When Ag2 F8 Ir1 Li1 (P2/m) is calculated with r2SCAN+rVV10, the electron effective mass along [101] is 0.80 mₑ.
When Ba2MgZrS5 (Cmc21) is calculated with r2SCAN+rVV10, the me* along a is 0.29 mₑ, the electron m* (∥ c) is 1.1 mₑ and the electron m* (∥ b) is 5.8 mₑ.
We ran r2SCAN+rVV10 on Sr2Sb2Se5 (Ima2) and found that its electron m* (∥ b) is 0.093 mₑ, its electron m* (∥ c) is 0.14 mₑ and its me* along a is 4.1 mₑ.
We ran DFT (r2SCAN) on Ce8VS17 (C2/m) and found that its me* (8° from [001]) is 17 mₑ and its electron m* (∥ b) is 36 mₑ.
When goethite (iron oxyhydroxide) (Pnma) is calculated with r2SCAN+U, the electron m* (∥ b) is 1.5 mₑ and the electron m* (∥ c) is 13 mₑ.
We ran r2SCAN+U on NiTi3Sb2(PO4)6 (R3) and found that its electron m* (∥ c) is 40 mₑ.
We ran r2SCAN+rVV10 on Ga1 Ge1 Se3 (P-31m) and found that its me* (∥ ab) is 0.10 mₑ and its electron m* (∥ c) is 0.21 mₑ.
We ran r2SCAN+rVV10 on ZrBr2Cl6 (C2/c) and found that its me* (3° from [001]) is 2.8 mₑ, its electron m* (∥ b) is 13 mₑ and its effective mass of electrons at an angle of 3° to the normal of the (100) plane is 14 mₑ.
When C30H28Co2N6O10 (P-1) is calculated with r2SCAN+rVV10, the electron m* (∥ b) is 48 mₑ.
When C14H14N2O6Sn (C2/c) is calculated with r2SCAN+rVV10, the effective mass of electrons at an angle of 6° to the normal of the (100) plane is 21 mₑ and the electron m* (∥ b) is 23 mₑ.
When O9 Sr3 W2 (R-3c) is calculated with DFT (r2SCAN), the me* (∥ ab) is 7.7 mₑ and the electron m* (∥ c) is 2.2 mₑ.
We ran r2SCAN+U on Fr1 Ni1 O9 P3 (R32) and found that its me* (∥ ab) is 30 mₑ and its electron m* (∥ c) is 24 mₑ.